Formula	Symmetry	Theory	Result	experiment
NiSi	Pmmn	PBEsol	minimum optical phonon frequency ω<sub>min</sub> at the Γ point (imaginary modes negative) 179.9 cm^-1; directionally averaged linear coefficient of thermal expansion (CTE) at room temperature 10.68 ×10⁻⁶ K⁻¹; Gruneisen gamma at room temperature 1.812; constant-pressure heat capacity (Cp) at room temperature 44.84 J/(mol K); absolute entropy at 298.15 K 47.68 J/(mol K)	NiSi (Pnma): linear thermal expansion coefficient = 12 10⁻⁶/K (approximate average for polycrystalline thin film), heat capacity = 10.9 cal/(mol K) (293 K), standard entropy = 44.4 J/(mol K) (298 K)
C15 Co<sub>2</sub>Ta	-	r2SCAN	vib. entropy (50 K) 8.1 J/(mol K); vib. entropy (100 K) 28.8 J/(mol K); vib. entropy (200 K) 66.0 J/(mol K); vib. entropy (298 K) 92.7 J/(mol K); vib. entropy (600 K) 142.8 J/(mol K); vib. entropy (1000 K) 180.6 J/(mol K)	-
1T-CS<sub>2</sub>Ta<sub>2</sub>	-	r²SCAN+rVV10	isochoric molar heat capacity at 50 K 20.5 J/(mol K); isochoric molar heat capacity at 100 K 50.0 J/(mol K); isochoric molar heat capacity at 200 K 85.5 J/(mol K); isochoric molar heat capacity at 298 K 102.5 J/(mol K); isochoric molar heat capacity at 600 K 118.0 J/(mol K); isochoric molar heat capacity at 1000 K 122.0 J/(mol K)	-
monoclinic LaO<sub>6</sub>SbSr<sub>2</sub>	P2<sub>1</sub>/c, monoclinic	r²SCAN, harmonic, at constant volume	C<sub>V</sub>(298 K) from r2SCAN harmonic phonons 205 J/(mol K)	-